Computed values

Formula, Symmetry, Theory, Result
MgBePb2P4, "I-4, No. 82", PET-OMat-S (machine-learned potential), unit cell volume (16 atoms) 383.1 Å³; volume per atom 23.95 Å³
LuB2C2, "P4/mbm, No. 127", DFT-r2SCAN, unit cell volume 96.80 Å³; number of atoms in the cell 10; volume per atom 9.680 Å³
MgYInSiO6, "R3, No. 146", DFT-HSE06, "unit cell volume (hexagonal axes, Z = 3) 307.9 Å³; volume per atom 10.26 Å³"
Ga3SiCN3, "Pm, No. 6", PET-OMat-S (machine-learned potential), unit cell volume 90.78 Å³; number of formula units Z 1
Sr2ZnO2(SeO4), "I4/mcm, No. 140", DFT-r2SCAN, unit cell volume 561.6 Å³; number of formula units Z 4
TiCoSi, "P4/nmm, No. 129", DFT-PBEsol, unit cell volume (Z = 2) 77.70 Å³; volume per atom 12.95 Å³
CdHgI4, P-4m2, MACE-MPA-0+D3(BJ) (machine-learned potential), unit cell volume 240.7 Å³; number of formula units Z 1; volume per atom 40.12 Å³
CuAl3, Pm-3m, DFT-r2SCAN, unit cell volume (4 atoms) 58.73 Å³; volume per atom 14.68 Å³